Within r²SCAN, La3Pd4Zn7 (C2/m) is found to have an absorptive part of the interband relative permittivity at 3 eV of 9.8 and an absorptive part of the interband relative permittivity at 5 eV of 6.2. A (001)-oriented surface of AlGd2Ni2 (Immm) was studied in r²SCAN, where its surface energy γ equals 1.16 J/m2. Within optB86b-vdW, MoNb2W (Fm-3m) is found to have an atomic volume of 16.6 Å3/atom. Cl4CuGa (P-42c) was studied in r²SCAN, where its splitting of the top two valence bands equals 0.00 eV. Within r2SCAN+rVV10, BrIrLa2 (R-3m) is found to have a Br NQCC (absolute value) of 15.4 MHz and a highest ν_NQR(Br) of 7.69 MHz. Within r2SCAN+rVV10, a-Ti0.5Hf0.33Al0.17Ox (remark: a learned potential made the glass) is found to have a harmonic lattice specific heat CV at 500 K of 0.541 J g⁻¹ K⁻¹ and a harmonic lattice specific heat CV at 600 K of 0.562 J g⁻¹ K⁻¹. Within r²SCAN, CuScY2 (P4mm) is found to have a scandium site moment of 0.27 Bohr magnetons. Within r²SCAN, HfMnNb (Imma) is found to have a size of the spin moment per manganese atom with spin-orbit interaction included of 2.96 Bohr magnetons. CsNO3Os (Pnma) was studied in HSE, where its computed band-gap energy equals 4.31 eV. Within TASK, V4ZrS10 (P-3m1) (-3% biaxial strain in the (0001) plane) is found to have a computed band-gap energy of 0.00 eV. Within HSE, the (10-10) surface of Ba3FeSb2O6 (P-3m1) (5.0 Å film) (remark: not the ground state) is found to have a maximum local spin moment of 3.964 Bohr magnetons. Within r²SCAN, Au3Cu4O12Y (Im-3) is found to have a stiffness matrix element C11 of 330 GPa, a stiffness matrix element C12 of 136 GPa and a stiffness matrix element C44 of 101 GPa. MoCuAl2 (P4/mmm) was studied in HSE, where its density of states N(E) averaged over approximately EF ± 0.2 eV equals 0.208 states/eV per atom, its spin polarization P close to the Fermi level equals 25.57 %, its arithmetic mean of the Voigt and Reuss shear moduli equals 98.24 GPa, its E_VRH equals 243.9 GPa, its elastic tensor component C11 equals 272.1 GPa and its elastic tensor component C12 equals 90.69 GPa. cubic Hf3N4 (I-43d) was studied in r2SCAN + spin-orbit coupling, where its undoped electrical conductivity over relaxation time at 600 K equals 3.3e-05 ×10¹⁸ per Ω m s and its undoped electrical conductivity over relaxation time at 900 K equals 0.0035 ×10¹⁸ per Ω m s. Co2Ni3Pd3 (P2/m) (+2% uniaxial strain along [010], other dimensions held) was studied in GGA-PBEsol, where its total magnetic moment per atom equals 0.83 μ_B/atom. AlCoIrTa (R3m) was studied in LDA, where its total magnetic moment per atom equals 0.00 μ_B/atom. amorphous Ti51Al31Nb18 oxide was studied in r2SCAN+rVV10 (remark: a learned potential made the glass; this method failed its lab check; its conductivities tend to be low), where its Allen–Feldman κ at 100 K equals 0.486 W/m·K, its Allen–Feldman κ at 150 K equals 0.725 W/m·K, its Allen–Feldman κ at 200 K equals 0.903 W/m·K, its Allen–Feldman κ at 250 K equals 1.03 W/m·K, its Allen–Feldman κ at 400 K equals 1.25 W/m·K and its Allen–Feldman κ at 500 K equals 1.32 W/m·K. Within HSE, a (010)-oriented surface of perovskite CrO3Tl (TlO termination above O, from the bulk band edges) is found to have a surface electron affinity χ of 3.90 eV. Ba2CaO6Si2 (R-3m) was studied in HSE, where its computed band-gap energy equals 4.55 eV. Within r²SCAN, ScNi2Sb2 (P4/nmm) is found to have an imaginary dielectric function ε2(633 nm) of 18. Within r²SCAN, AuMg6Pd2 (P-3m1) is found to have a bulk resistivity times mean free path along the axis where the product is largest of 13.1 ×10⁻¹⁶ Ω m². PtRhW (P4/nmm) was studied in HSE, where its lowest Γ-point phonon frequency excluding acoustic modes (imaginary reported as negative) equals 42.82 cm^-1. Within r2SCAN + spin-orbit coupling, electron carriers in B3BaLiS6 (Cc) is found to have a 900 K Seebeck coefficient when doped to 1e+18 carriers per cubic centimeter of -744 μV/K, a 900 K Seebeck coefficient when doped to 1e+19 carriers per cubic centimeter of -546 μV/K, a 900 K Seebeck coefficient when doped to 1e+20 carriers per cubic centimeter of -347 μV/K and a 900 K Seebeck coefficient when doped to 1e+21 carriers per cubic centimeter of -145 μV/K. Within r²SCAN, Au4Mg2SnY (R-3m) is found to have an electronic density of states at the Fermi level N(EF) of 0.34 per eV per atom.